PET-OMAD-S (machine-learned potential) predicts that SnSi3Ge4 [I-42m] has a volume of the conventional unit cell of 364.7 Å³, a number of formula units Z of 2 and a volume per atom of 22.80 Å³.

r²SCAN gives monoclinic Na₂SnS₂F₂ [C2/m] a volume of the conventional unit cell of 257.2 Å³ and a number of atoms in the cell of 14.

MS2 gives cubic KCdF₃ a volume of the conventional unit cell of 85.20 Å³ and a number of formula units Z of 1.

r2SCAN+U gives tetragonal BiCoO₃ [P4mm] a volume of the conventional unit cell (Z = 1) of 66.00 Å³.

r²SCAN gives chalcopyrite ZnSnAs2 [I-42d] a volume of the conventional unit cell (Z = 4) of 404.5 Å³.

rigid-ion Morse (force field) gives Mg2SiGeO6 [Cm] a volume of the conventional unit cell of 197.9 Å³ and a number of formula units Z of 2.

GGA-PBEsol predicts that AuAgTe4 [P2/c] has a volume of the conventional unit cell of 321.2 Å³ and a number of atoms in the cell of 12.

r2SCAN+D4 gives trigonal ScAl₂C₂ [P3̄m1] a volume of the conventional unit cell of 57.65 Å³, a number of atoms in the cell of 5 and a volume per atom of 11.53 Å³.

r2SCAN+rVV10 predicts that cubic RbSnBr₃ has a volume of the conventional unit cell (Z = 1) of 190.5 Å³.

rigid-ion Morse (force field) predicts that orthorhombic TiSiO₄ [Pmc2₁] has a volume of the conventional unit cell of 228.3 Å³ and a number of formula units Z of 2.

GGA-PBEsol gives cubic MnSnNi₆ [Fm3̄m] a volume of the conventional unit cell of 373.2 Å³ and a number of atoms in the cell of 32.

HSE gives rhombohedral Zr₂SbS [R3m] a volume of the conventional unit cell (hexagonal axes, Z = 3) of 246.5 Å³.

PET-OMAD-S (machine-learned potential) predicts that BaSi2 [P4332] has a volume of the conventional unit cell of 297.4 Å³ and a number of formula units Z of 4.

MACE-MPA-0 (machine-learned potential) predicts that hexagonal Y₃NiLi₂Al₃ [P6̄2m] has a volume of the conventional unit cell (Z = 1) of 183.4 Å³ and a volume per atom of 20.38 Å³.

MACE-MPA-0 (machine-learned potential) gives rhombohedral BaLa₂Pt [R3m] a volume of the conventional unit cell (hexagonal axes, Z = 3) of 496.1 Å³.

r2SCAN+rVV10 gives rhombohedral SrY₃Te₄ [R3̄m] a volume of the conventional unit cell (hexagonal axes) of 736.1 Å³ and a number of atoms in the cell of 24.

PET-OMAD-S (machine-learned potential) gives zinc-blende AgI a volume of the conventional unit cell of 270.1 Å³ and a number of atoms in the cell of 8.

r²SCAN predicts that monoclinic CaLaAl₂Si₂ [C2/m] has a volume of the conventional unit cell of 273.4 Å³, a number of formula units Z of 2 and a volume per atom of 22.78 Å³.

vdW-DF3-opt2 gives hexagonal CsAuAs₄O₆ [P6/mmm] a volume of the conventional unit cell of 227.4 Å³, a number of atoms in the cell of 12 and a volume per atom of 18.95 Å³.

HISS gives orthorhombic Nb₂NiSi₂ [Immm] a volume of the conventional unit cell (Z = 2) of 138.6 Å³ and a volume per atom of 13.86 Å³.

AM05 gives Au5Sn [R32] a volume of the conventional unit cell (hexagonal axes, 18 atoms) of 319.8 Å³.

PET-OMat-S (machine-learned potential) gives InGa5As6 [P31m] a volume of the conventional unit cell (Z = 1) of 296.9 Å³.

HSE gives orthorhombic Mg₅Ag₆Pb [Immm] a volume of the conventional unit cell (Z = 2) of 462.1 Å³ and a volume per atom of 19.26 Å³.

PET-OMat-S (machine-learned potential) predicts that trigonal Pd₆PtGe₄ [P3m1] has a volume of the conventional unit cell (11 atoms) of 183.9 Å³.

r2SCAN+rVV10 predicts that monoclinic CsCuScCl₅ [C2/c] has a volume of the conventional unit cell (32 atoms) of 874.9 Å³ and a volume per atom of 27.34 Å³.

r²SCAN predicts that Ti2MoSi6 [C222] has a volume of the conventional unit cell of 246.8 Å³ and a number of formula units Z of 2.

MACE-MPA-0 (machine-learned potential) predicts that tetragonal NiCo₆Ag [P4/mmm] has a volume of the conventional unit cell (8 atoms) of 94.70 Å³.

r²SCAN predicts that rhombohedral ErNb₃C₄ [R3̄m] has a volume of the conventional unit cell (hexagonal axes) of 578.4 Å³ and a number of atoms in the cell of 48.

PET-MAD-S 1.6 (machine-learned potential) predicts that orthorhombic FrLiHgTeSe [C222₁] has a volume of the conventional unit cell of 659.5 Å³ and a number of atoms in the cell of 20.

r2SCAN+U+rVV10 predicts that orthorhombic Tl₄Mg₂FeCl₁₁ [Amm2] has a volume of the conventional unit cell (Z = 2) of 960.1 Å³ and a volume per atom of 26.67 Å³.

MACE-MPA-0 (machine-learned potential) predicts that tetragonal PtPd₂Al [I4/mcm] has a volume of the conventional unit cell of 241.3 Å³, a number of formula units Z of 4 and a volume per atom of 15.08 Å³.

r²SCAN gives antiperovskite Ni₃ZnN a volume of the conventional unit cell of 51.65 Å³ and a number of formula units Z of 1.